DFT results

RbSn (C2/c, no. 15) by r2SCAN meta-GGA → cell volume (Z = 16) 1413 Å³
Cd2BeS2Se (P3m1, no. 156) by DFT (PBE) → cell volume 138.8 Å³, number of atoms in the cell 6